{"compound": "PdPtSe2Te2", "space_group": "No. 6", "method": "optB88-vdW", "unit cell volume [Å³]": 142.9, "number of atoms in the cell": 6, "volume per atom [Å³]": 23.82}
{"compound": "N2OTiZr", "space_group": "No. 42", "method": "r²SCAN", "unit cell volume (20 atoms) [Å³]": 318.3}
{"compound": "C6Ge2SiSn", "space_group": "No. 8", "method": "r²SCAN", "unit cell volume [Å³]": 219.5, "number of formula units Z": 2}
{"compound": "Al2V5", "space_group": "No. 12", "method": "GGA-PBEsol", "volume of the conventional unit cell [Å³]": 190.7, "number of atoms in the cell": 14}
{"compound": "ClFK2", "space_group": "No. 28", "method": "PET-MAD-S 1.6 (machine-learned potential)", "cell volume V (8 atoms) [Å³]": 214.3}
{"compound": "AgBa2O4Sc", "space_group": "No. 123", "method": "r2SCAN+rVV10", "unit cell volume [Å³]": 141.0, "number of formula units Z": 1, "volume per atom [Å³]": 17.63}
{"compound": "Ge2SeSnTe2", "space_group": "No. 156", "method": "GGA-PBEsol", "volume of the conventional unit cell [Å³]": 157.0, "number of atoms in the cell": 6}
{"compound": "CuSnV2", "space_group": "No. 44", "method": "r²SCAN", "conventional cell volume (Z = 2) [Å³]": 123.7}
{"compound": "Pb4S4SeZn", "space_group": "No. 160", "method": "MACE-MPA-0 (machine-learned potential)", "cell volume V (hexagonal axes) [Å³]": 785.5, "number of formula units Z": 3, "volume per atom [Å³]": 26.18}
{"compound": "BaCdF4", "space_group": "I41/amd", "method": "r2SCAN+rVV10", "volume of the conventional unit cell (24 atoms) [Å³]": 382.3}
{"compound": "C5N4", "space_group": "No. 161", "method": "r2SCAN+D3(BJ)", "cell volume (hexagonal axes) [Å³]": 759.6, "number of atoms in the cell": 54, "volume per atom [Å³]": 14.07}
{"compound": "Cu6MnHfSb6F42", "space_group": "R-3", "method": "r2SCANh", "conventional cell volume (hexagonal axes, 168 atoms) [Å³]": 2471}
{"compound": "B6O", "space_group": "No. 166", "method": "SCAN", "volume of the conventional unit cell (hexagonal axes, 42 atoms) [Å³]": 304.9}
{"compound": "θ-TaN", "space_group": "P-6m2", "method": "GGA-PBE", "cell volume (2 atoms) [Å³]": 21.95, "volume per atom [Å³]": 10.97}
{"compound": "GeSi5", "space_group": "No. 13", "method": "MACE-MPA-0 (machine-learned potential)", "unit cell volume (Z = 2) [Å³]": 250.3}
{"compound": "AgRhSr6", "space_group": "No. 163", "method": "r²SCAN", "volume of the conventional unit cell [Å³]": 708.6, "number of atoms in the cell": 16}
{"compound": "MgZnS2", "space_group": "P3m1", "method": "MS1", "unit cell volume [Å³]": 85.48, "number of atoms in the cell": 4}
{"compound": "defect chalcopyrite Ga2HgSe4", "space_group": "No. 82", "method": "rVV10", "unit cell volume [Å³]": 377.7, "number of atoms in the cell": 14}
{"compound": "P5SbSn3Zn3", "space_group": "No. 8", "method": "r²SCAN", "unit cell volume (Z = 2) [Å³]": 574.7}
{"compound": "Y2TaNbSe8", "space_group": "C2", "method": "MACE-MPA-0 (machine-learned potential)", "volume of the conventional unit cell [Å³]": 606.6, "number of atoms in the cell": 24, "volume per atom [Å³]": 25.28}
{"compound": "CsMnO4V", "space_group": "No. 82", "method": "r2SCAN+U", "unit cell volume (14 atoms) [Å³]": 289.1, "volume per atom [Å³]": 20.65}
{"compound": "AlF6In3", "space_group": "No. 58", "method": "r²SCAN", "cell volume [Å³]": 341.4, "number of atoms in the cell": 20}
{"compound": "Si4TiZr", "space_group": "No. 38", "method": "SevenNet-l3i5 (machine-learned potential)", "unit cell volume (12 atoms) [Å³]": 186.3, "volume per atom [Å³]": 15.52}
{"compound": "Pt7Te", "space_group": "Fm-3m", "method": "optB88-vdW", "unit cell volume (32 atoms) [Å³]": 532.2}